First-principles data

| Compound | Symmetry | Theory | Result |
|---|---|---|---|
| Ti2MnFeRh2Al2 | P-4m2 | r2SCAN | distance to the convex hull 28 meV/atom; cohesive energy 5.10 eV per atom; DOS at the Fermi level 0.05 per eV per atom; γ$_{bare}$ 0.96 mJ/(mol K²); ρ 7.27 g/cm^3 |
| NiHfP | P6$_{3}$/mmc, hexagonal | r2SCAN | distance to the convex hull 6 meV/atom; cohesive energy 5.95 eV per atom; DOS at the Fermi level 0.50 per eV per atom; γ$_{bare}$ 3.51 mJ/(mol K²); ρ 10.35 g/cm^3; formation energy per atom including spin-orbit coupling -1.150 eV per atom |